Computed values

According to PET-OMat-S (machine-learned potential), Pt2B in #194 (under biaxial strain of +2.25% in the (0001) plane) has a frequency of the lowest Γ-point optical mode (negative values denote imaginary frequencies) of 27.47 cm⁻¹.
According to DFT-r2SCAN, Rb3NaV2O7 in #12 has an effective mass of electrons along the crystallographic b axis of 6.1 mₑ, an effective mass of electrons in the [101] direction of 9.1 mₑ and an electron effective mass along an axis tilted 22 degrees from [10−1] of 22 mₑ.
According to DFT-r2SCAN, the (01-18) surface plane of MnCo2Ga4 in #166 has a work function φ of 4.7 eV.
According to DFT-r2SCAN, YIn(PO4)2 in #119 has a B/G ratio of 2.33, a longitudinal sound velocity of 7.10 km s⁻¹, a shear-wave speed c_s of 3.71 km s⁻¹, a Debye sound velocity v_D of 4.15 km s⁻¹, a T_D of 547 K and a minimal lattice thermal conductivity (k_min) of 1.6 W/(m·K).